P2Se [P2_1/m, monoclinic]; vdW-DF3-opt2; volume of the conventional unit cell: 126.2 Å³; number of atoms in the cell: 6; volume per atom: 21.04 Å³
AlTlCs2Cl6 [Fm-3m, cubic]; PBEsol; volume of the conventional unit cell: 1208 Å³; number of atoms in the cell: 40; volume per atom: 30.19 Å³
NaTaO3 (sodium tantalate) [R-3, rhombohedral]; PBE; volume of the conventional unit cell (hexagonal axes): 400.8 Å³; number of formula units Z: 6
TiLaSi [I4_1md, tetragonal]; LDA; volume of the conventional unit cell (Z = 4): 270.5 Å³
LuCsO2 [P6_3mc, hexagonal]; r2SCAN; volume of the conventional unit cell: 142.1 Å³; number of formula units Z: 2; volume per atom: 17.76 Å³
Be4NaSb3 [R-3m, rhombohedral]; PBEsol; volume of the conventional unit cell (hexagonal axes): 476.7 Å³; number of atoms in the cell: 24
CoRu3Si8 [Pm-3m]; MACE-MPA-0 (machine-learned potential); volume of the conventional unit cell (Z = 1): 175.4 Å³
GeSi3O8 [P3, trigonal]; SevenNet-0+D3(BJ) (machine-learned potential); volume of the conventional unit cell: 193.3 Å³; number of atoms in the cell: 12
AlGaZnS4 [I-4, tetragonal]; r2SCAN; volume of the conventional unit cell: 292.0 Å³; number of formula units Z: 2
SnWTi2 [Cmcm, orthorhombic]; PBEsol; volume of the conventional unit cell (Z = 4): 267.7 Å³
BeAg24Si7O32 [R3, rhombohedral]; r2SCAN; volume of the conventional unit cell (hexagonal axes, Z = 3): 2477 Å³
dolomite-type BaB2SnO6; MACE-MPA-0 (machine-learned potential); volume of the conventional unit cell (hexagonal axes): 401.2 Å³; number of formula units Z: 3